G0W0 with spin-orbit coupling run on double perovskite strontium zinc tungstate in P2₁/c, monoclinic finished: calculated band gap Eg = 4.9 eV
r2SCAN run on LaSi₅ in C2/m, monoclinic finished: Drude plasma frequency = 1.64 eV, Fermi-surface rms average of vF = 4.46 ×10⁵ m/s, λ × ρ0 = 88.7 ×10⁻¹⁶ Ω m², minimum plasma energy ħω_p = 1.23 eV, Drude plasma energy (maximum over directions) = 1.91 eV, electrical resistivity times electron mean free path (ρ·λ) for transport along the best axis = 75.9 ×10⁻¹⁶ Ω m²
HSE06 run on Fe₂LaO₆Sr in R32, rhombohedral finished: calculated band gap Eg = 0.0 eV
HSE06 run on monoclinic hafnia, nearest-neighbor S_O–Ta_Hf pair (remark: a level of S_O–Ta_Hf may be missing) finished: binding energy for (S_O-Ta_Hf)••• formed from S_O•• + Ta_Hf• (> 0 is attractive) = -0.43 eV, binding energy for (S_O-Ta_Hf)• formed from S_O× + Ta_Hf• (> 0 is attractive) = 0.13 eV, binding energy for (S_O-Ta_Hf)× formed from S_O× + Ta_Hf× (> 0 is attractive) = 0.38 eV, binding energy for (S_O-Ta_Hf)′ formed from S_O× + Ta_Hf′ (> 0 is attractive) = 0.67 eV